Calculations on Hf3W3Al2C4 in P-3m1, #164 with DFT-PBE yield a volume of the conventional unit cell (Z = 1) of 163.3 Å³.
With DFT-PBEsol, we obtain for ordered Hg0.4Zn0.6S in R3m, #160 a volume of the conventional unit cell (hexagonal axes) of 647.7 Å³ and a number of atoms in the cell of 30.
Calculations on ZnRu2O5 in Pmn21, #31 with DFT-r2SCAN yield a volume of the conventional unit cell of 517.4 Å³, a number of formula units Z of 6 and a volume per atom of 10.78 Å³.
With DFT (LDA), we obtain for tribasic sodium phosphate (Na3PO4) in I-42m, #121 a volume of the conventional unit cell of 207.4 Å³ and a number of atoms in the cell of 16.
With DFT-HSE06, we obtain for La2Cu2Sn in Immm a volume of the conventional unit cell of 240.8 Å³, a number of formula units Z of 2 and a volume per atom of 24.08 Å³.
Calculations on YNiPt4 in R3m with DFT-r2SCAN yield a volume of the conventional unit cell (hexagonal axes, 18 atoms) of 296.8 Å³.
Calculations on CrF3 in Pm-3m with r2SCAN+U yield a volume of the conventional unit cell of 55.36 Å³ and a number of atoms in the cell of 4.
Calculations on Ga3AsP2 in P4mm, #99 with DFT-PBE yield a volume of the conventional unit cell (6 atoms) of 111.4 Å³ and a volume per atom of 18.57 Å³.